Calculated properties

Compound	Space group	Functional	Net magnetic moment [μB/atom]
CuLi2NiO4	C2/c	r2SCAN+U	0.00
AgCl6KNi	P312	r2SCAN+U+rVV10	0.00